## P63mc BeO(10-10) on Pnma BaCO3(100), fit 2
r2SCAN+rVV10 with HSE06 band edges results
hole barrier from the film into the substrate: -0.994 eV
electron barrier from the substrate into the film: 2.34 eV

## Ba4Ta2O9(0001) with a Cu2O(111) overlayer
r2SCAN+rVV10 with HSE06 band edges results
hole barrier from the film into the substrate: 1.83 eV
electron barrier from the substrate into the film: -1.82 eV